Simulation summary

crystal & symmetry & theory & unit cell volume (10 atoms) [Å³] \\
\hline
barium titanate (BaTiO3) & Amm2 & r2SCAN+rVV10 & 128.3 \\